Computed values

compound, symmetry, theory, result
thenardite-type silver sulfate, -, SevenNet-l3i5 (machine-learned potential), unit cell volume 814.5 Å³; number of atoms in the cell 56
cubic Co1 Mo3, Pm-3n, r²SCAN+rVV10, unit cell volume (8 atoms) 115.0 Å³
BaZn5, P6/mmm, r²SCAN, unit cell volume (6 atoms) 124.8 Å³
monoclinic F5 Sn2 Tl1, P2₁/m, optB86b-vdW, unit cell volume (Z = 2) 309.6 Å³; volume per atom 19.35 Å³
monoclinic Mg1 Pd1 Zn6, C2/m, r²SCAN, unit cell volume 244.0 Å³; number of atoms in the cell 16; volume per atom 15.25 Å³
tetragonal Au2 Cd2 Sc1 Y1, P4/mmm, SevenNet-0 (machine-learned potential), unit cell volume 129.7 Å³; number of atoms in the cell 6
rhombohedral C1 Co1 In2 La6, R-3, r²SCAN, "unit cell volume (hexagonal axes, Z = 3) 891.0 Å³; volume per atom 29.70 Å³"
Nb7Ni6, R-3m, r²SCAN, "unit cell volume (hexagonal axes, Z = 3) 558.1 Å³"